Simulation summary

Formula, Symmetry, Functional, Cell volume V (Z = 2) [Å³], Volume per atom [Å³]
HfZr2NbO8, I4/mmm, PBEsol, 253.8, 10.57